Within r²SCAN+U, Co1 F5 Ru1 (space group C2/c) (remark: has imaginary modes; without LO-TO splitting) is found to have a maximum zone-center phonon frequency (no LO-TO splitting) of 615 cm-1. MgCu2B2 (space group I4/mmm) was studied in r²SCAN+rVV10, where its formation energy per atom equals 0.09 eV/atom. Within DFT (r2SCAN), neutral antisite Ta on the Mo sublattice (site 1 of 3) in C4 Mo3 Ta3 (space group P4mm) (supercell of 40 atoms) is found to have a DOS within ~0.4 eV of EF of 0.452 states/eV per atom. Within rVV10, S2 Zr1 (space group P63mc) (under uniaxial strain of +2% in the [11-20] direction) is found to have a lowest Γ-point phonon frequency excluding acoustic modes (imaginary reported as negative) of 22.23 cm-1. Within r²SCAN+U, Na2 O3 U1 (space group C2/m) is found to have an E above hull of 14 meV per atom and a crystallographic density Dx of 6.39 g/cc. P2 Sn1 Zn1 (space group P-4m2) (+0.8% (001) biaxial strain) was studied in hybrid DFT (HSE06), where its calculated band gap equals 1.31 eV. When unstrained P2 Sn1 Zn1 (I-42d) is measured, the band gap is 1.66 eV. A two-dimensional (2D) nanosheet of ordered ZrS0.5Se1.5 (space group Pmn21) (2-layer) was studied in r²SCAN+D3(BJ), where its cleavage energy equals 0.34 J m-2. Within r²SCAN+rVV10, a neutral Te monovacancy in Ba1 Ca1 K1 Te4 Y1 (space group P2/m) (Te-rich limit) is found to have an energy of formation of 4.36 eV. Within DFT (PBEsol), an As dopant on a Ge site in C3 Ge1 Si4 (space group Amm2) (1/4 substitution) is found to have a DOS within ~0.4 eV of EF of 0.108 states/eV per atom. Within r²SCAN+rVV10, the ZrSe3(101)/BaNb2O6(021) interface is found to have a work of separation W_sep of 0.479 J m-2, a shortest film–substrate distance of 2.12 angstrom and an interface dipole potential of 1.77 eV. Within r²SCAN+D3(BJ), O5 Ta2 (space group Cmmm) (sheared by +1.5% between the [001] and [100] axes) is found to have a lowest Γ-point phonon frequency excluding acoustic modes (imaginary reported as negative) of -29.99 cm-1, a mean electronic dielectric constant ε∞ of 4.880 and an isotropically averaged refractive index n(λ → ∞) of 2.209. Experiment gives unstrained O5 Ta2 (phase not stated) an electronic permittivity of 4.84 (from refractive index squared) and a refractive index of 2.24 (single crystal, at 514.5 nm). Cr1 Mn2 V3 (space group P4/mmm) was studied in DFT (r2SCAN), where its saturation magnetic polarisation Js equals 0.13 T and its spin polarisation at the Fermi level equals -47 %. Cr3 Hf4 Na2 O24 Si3 (space group P1) was studied in DFT (r2SCAN), where its average volume per atom equals 15.5 A^3/atom. Within r²SCAN+rVV10 shifted to the HSE06 gap, Br6 Rb1 Sn1 Tb1 (space group P312) (remark: 4f levels left out) is found to have a direct-transition absorption onset at α = 1 × 10⁴ cm⁻¹ of 4.21 eV, a calculated onset energy in excess of the band gap Eg of 0.00 eV, a direct-transition absorption onset at α = 10 × 10⁴ cm⁻¹ of 4.30 eV, a direct optical absorption coefficient α at λ = 589 nm of 0.00 per μm and a limiting efficiency of a 0.5-micrometre-thick solar cell based on the direct absorption spectrum of 0.0 %. the In1 Ni1 Y1 (10-10) surface (space group P-62m) (slab thickness = 6.4 Å) was studied in hybrid DFT (HSE06), where its calculated band gap equals 0.00 eV. Within DFT (r2SCAN), As3 La2 Pt4 Zn1 (space group P-4m2) is found to have an orbital-resolved DOS at EF for La 5d (eV⁻¹ per La atom) of 0.58, an orbital-resolved DOS at EF for La 4f (eV⁻¹ per La atom) of 0.11, an orbital-resolved DOS at EF for Pt 5d (eV⁻¹ per Pt atom) of 0.28, an orbital-resolved DOS at EF for Zn 3d (eV⁻¹ per Zn atom) of 0.011, an orbital-resolved DOS at EF for As 4s (eV⁻¹ per As atom) of 0.046 and an orbital-resolved DOS at EF for As 4p (eV⁻¹ per As atom) of 0.30.